Calculated properties

trigonal YMn3O5 (space group No. 156); r2SCAN; total spin moment 0.00 μB/formula unit
CuNbOCl4 (space group C2); r2SCAN+rVV10; total spin moment 0.00 μB/formula unit
monoclinic YMg2TaO6 (space group No. 7); r2SCAN; total spin moment 0.00 μB/formula unit
B2 CoHf (space group Pm-3m); LAK (remark: not the ground state); total spin moment 0.97 μB/formula unit
orthorhombic Ba3HfTi2N6 (space group No. 64); r2SCAN; total spin moment 0.00 μB/formula unit
V6Ni16Si7 (space group Fm-3m); PBE; total spin moment 6.93 μB/formula unit
LiB6C (space group Amm2); r2SCAN; total spin moment 0.00 μB/formula unit
rhombohedral HfNbVMoO6 (space group No. 146); SCAN+rVV10 (remark: doubtful; another spin order may be lower); total spin moment 3.08 μB/formula unit
triclinic Co3Nb2O8 (space group No. 2); HSE06 (remark: another spin order may be lower); total spin moment 9.00 μB/formula unit
BaCu2As2 (space group I4/mmm); PBEsol; total spin moment 0.00 μB/formula unit
tetragonal LaCoSi3 (space group No. 107); r2SCAN; total spin moment 0.00 μB/formula unit
cubic Ba2AmOsO6 (space group No. 225); r2SCAN; total spin moment 3.0 μB/formula unit
Hf2Ir6B (space group P4/mmm); r2SCAN; total spin moment 0.00 μB/formula unit
orthorhombic Sc2Ga3 (space group No. 63); r2SCAN; total spin moment 0.51 μB/formula unit
cubic Heusler Ni2MnGa; RPBE; total spin moment 4.23 μB/formula unit
orthorhombic MnCoGe (space group No. 46); r2SCAN; total spin moment 4.36 μB/formula unit
Sr4Ti4O11 (space group Amm2); PBEsol; total spin moment 1.43 μB/formula unit
rhombohedral NaMgScF6 (space group No. 146); r2SCAN+U; total spin moment 0.00 μB/formula unit
triclinic CrSiTeO7 (space group No. 1); r2SCAN+rVV10 (remark: the magnetic order is undecided); total spin moment 2.0 μB/formula unit
cubic ZnFeCr4S8 (space group No. 216); PBE (remark: not the ground state); total spin moment 15.69 μB/formula unit
triclinic Fe3GeO6 (space group No. 1); r2SCAN+U; total spin moment 4.0 μB/formula unit
orthorhombic LiPO3 (space group No. 40); r2SCAN+rVV10; total spin moment 0.00 μB/formula unit
orthorhombic ZrSnS3 (space group No. 62); r2SCAN+rVV10; total spin moment 0.00 μB/formula unit
NaGe2N3 (space group Cmc21); HSE06; total spin moment 0.00 μB/formula unit